When Al1 Zr4 (No. 87) is calculated with r2SCAN, the interband imaginary permittivity ε″ at 3 eV is 15 and the interband imaginary permittivity ε″ at 5 eV is 7.8. When Ge1 Ir2 Ni1 (No. 69) is calculated with r2SCAN, the interband imaginary permittivity ε″ at 3 eV is 25 and the interband imaginary permittivity ε″ at 5 eV is 8.8. When As1 B2 Cr5 (No. 140) is calculated with r2SCAN, the electron occupation of the 3d subshell per chromium atom is 5.1, the DOS-weighted average of E − EF over occupied Cr 3d states is -2.61 eV, the electron occupation of the 2p subshell per boron atom is 2.6, the DOS-weighted average of E − EF over occupied B 2p states is -4.49 eV, the electron occupation of the 4s subshell per arsenic atom is 1.4 and the DOS-weighted average of E − EF over occupied As 4s states is -13.07 eV. We ran r2SCAN on Cu2 Li1 O3 (No. 59) and found that its λ at the reflectance dip is 650 nm and its minimum reflectance of the dip is 35 %. We ran TASK on Mn1 Pt1 S1 Se3 (No. 6) (spins parallel) and found that its net magnetic moment μ is 0.51 μB per atom. We ran r2SCAN on Co1 Cu2 O2 Se2 Sr2 (No. 139) and found that its F_vib(50 K) is 32 meV per atom, its F_vib(100 K) is 28 meV per atom, its F_vib(200 K) is 7 meV per atom, its F_vib(298 K) is -25 meV per atom, its F_vib(600 K) is -163 meV per atom and its F_vib(1000 K) is -406 meV per atom. We ran r2SCAN on Sc2RuAg (P4/mmm) and found that its reflectivity (450 nm) is 42 %, its reflectivity (550 nm) is 43 %, its reflectivity (633 nm) is 53 % and its reflectivity (650 nm) is 54 %. When Ag3 Ni3 O8 Pd1 (No. 12) is calculated with r2SCAN+U, the ħω_p is 1.45 eV, the square root of the mean-square Fermi velocity is 2.56 ×10⁵ m/s, the interconnect figure of merit ρλ is 65.4 ×10⁻¹⁶ Ω m², the minimum plasma energy ħω_p is 1.18 eV, the largest principal plasma frequency is 1.63 eV and the ρλ product along the best axis is 50.7 ×10⁻¹⁶ Ω m². We ran r2SCAN shifted to the HSE06 gap on B4 O7 Yb1 (No. 31) and found that its long-wavelength index of refraction is 1.73, its high-frequency dielectric constant is 2.99, its 589 nm refractive index is 1.74, its optical birefringence (λ → ∞) is 0.006, its double refraction for 589 nm light is 0.006 and its Abbe number is 73. We ran r2SCAN on Nb4Ga2CN (P-3m1) and found that its electronic density of states at the Fermi level N(EF) is 0.33 per eV per atom. When LiTaSiO5 (P21/c) is calculated with r2SCAN, the Ta quadrupolar coupling magnitude is 704 MHz, the highest-frequency Ta NQR line is 141 MHz, the EFG tensor eigenvalue Vzz for Si is -1.09 ×10²¹ V/m² and the (Vxx − Vyy)/Vzz at the Si site is 0.24. When Al1 Ge1 Mn6 (No. 123) is calculated with r2SCAN, the unscreened plasma energy of the conduction electrons is 2.84 eV, the energy of the lowest plasmon mode is 16.89 eV, the total solar absorptance of an opaque surface is 45 %, the daylight transmission at 10 nm thickness is 26 %, the energy width ΔE of the hyperbolic window is 0.00 eV and the ⟨ε2^inter⟩ (800–2500 nm) is 36. When Na2N2O3·H2O (Pbcm) is calculated with r2SCAN, the EFG tensor eigenvalue Vzz for H is 3.45 ×10²¹ V/m², the (Vxx − Vyy)/Vzz at the H site is 0.12, the H quadrupolar coupling magnitude is 0.239 MHz and the highest-frequency H NQR line is 0.186 MHz. We ran r2SCAN+rVV10 on Cu1 F5 Sb1 (No. 15) and found that its Cu spin moment magnitude (with SOC) is 0.74 Bohr magnetons. When R3m GeTe(11-20) on P3221 SiO2(01-11) is calculated with r2SCAN+rVV10, the work of separation (WoS) is 0.127 J/m², the shortest interatomic distance across the interface is 1.85 Å and the interface dipole (ID) is -0.303 eV. We ran r2SCAN+rVV10 on Zn2Sn2SbAs3 (C2) and found that its mh* (19° from a) is 0.11 mₑ, its b-axis hole effective mass is 0.32 mₑ and its hole effective mass at 19° from the c* axis is 1.2 mₑ. We ran r2SCAN+rVV10 with HSE06 band edges on Re on Mo's site in 2H-MoS2 (P63/mmc) (in the growth that favours it most) (remark: further charges may be stable; The perfect crystal gains by a distortion that a defect or a carrier set off in another calculation, so it is probably unstable at 0 K, and these numbers are for the undistorted form) and found that its formation energy (EF = Eg/2) is 0.73 eV. When fct CoPt (+2.4% uniaxial strain along [110]) is calculated with MEAM (force field), the softest optical mode frequency at q = 0 (negative if unstable) is 167.6 cm-1. We ran r2SCAN on Ce2 O6 Pa1 (No. 164) and found that its ħω_p is 0.38 eV, its square root of the mean-square Fermi velocity is 0.35 ×10⁵ m/s, its interconnect figure of merit ρλ is 128 ×10⁻¹⁶ Ω m², its minimum plasma energy ħω_p is 0.16 eV, its largest principal plasma frequency is 0.45 eV and its ρλ product along the best axis is 90.6 ×10⁻¹⁶ Ω m². We ran r2SCAN on Cu2 Ga3 Mg1 (No. 71) and found that its calculated density is 6.43 g/cm³, its decomposition energy (negative if stable) is 57 meV per atom, its E_coh is 3.12 eV atom⁻¹ and its density of states at the Fermi level is 0.28 per eV per atom. We ran r2SCAN on O1 S1 Y1(100) surface (No. 64) (remark: may be polar) and found that its surface energy γ is 1.90 J/m². We ran r2SCAN on O2 Si1 (No. 141) (started as anatase) and found that its calculated density is 3.898 g/cm³, its mean distance to the closest neighbouring atom is 1.757 Å, its unit-cell edge length a is 3.490 Å, its lattice parameter c is 8.406 Å and its shortest interatomic distance involving Si is 1.757 Å. Experiment gives O2 Si1 (amorphous, fused quartz) a density of 2.2 g/cm³ (298 K). When N(Se) in Ag1 In1 Mg2 Se4 (No. 121) is calculated with r2SCAN+rVV10 with HSE06 band edges (remark: further charges may be stable), the number of unpaired electrons in the 0 charge state is 1 and the number of unpaired electrons in the -1 charge state is 0.00. We ran r2SCAN on Ca2 Sr1 Zn4 (No. 71) and found that its electrical resistivity due to phonon scattering at 300 K along the least resistive direction is 21.88 μΩ·cm.